Simulation summary

With LDA, we obtain for 3R-MoTe2 a unit cell volume (hexagonal axes, Z = 3) of 224.0 Å³ and a volume per atom of 24.89 Å³.